Simulation summary

According to HSE06 hybrid DFT, MgBeMn2Te4 (Cm) (+3% uniaxial strain along [010]) has a calculated band gap of 2.64 eV.
According to r2SCAN meta-GGA, Ca2Au5Al2 (P4/mmm) has a calculated band gap of 0.00 eV.
At the vdW-DF-cx level, trigonal CdC2Br2 (P-3m1) shows a magnetic moment of 0.00 μB/atom.
According to r2SCAN meta-GGA, orthorhombic CaMnGa4 (Pmma) has a bulk modulus of 57 GPa.
According to r²SCAN+rVV10, monoclinic Ca3PdSb3 (C2/m) has a formation energy of -0.99 eV/atom.
According to DD-RSH-CAM, a v_{Rb} center in orthorhombic RbNa2BO3 (Pmmn) (remark: further charges may be stable) has a transition level above valence band (0/-1) of 2.26 eV and a transition level below conduction band (0/-1) of 5.35 eV.
According to r²SCAN+rVV10, tetragonal MgGa2Se4 (I-4) (T = 300 K) has a lattice thermal conductivity of 6.6 W/(m K), an isotopically pure lattice thermal conductivity of 6.8 W/(m K), a lattice thermal conductivity in 100 nm grains of 3.6 W/(m K), a lattice thermal diffusivity of 4.3 mm²/s, an isochoric heat capacity of 1.54 MJ/(m³ K) and a heat capacity weighted anharmonic linewidth percent of frequency of 0.77.
According to r2SCAN meta-GGA, orthorhombic La2Pt4Al3 (Cmce) has a unscreened plasma energy of free electrons of 2.72 eV, a least unscreened plasma energy over polarisations of 2.43 eV, a lowest plasmon of 14.61 eV, a plasmonic quality −ε1/ε2 at 633 nm of 0.12, a sunlight absorbed by an opaque piece of 42 % and a daylight through a 10 nm film of 30 %.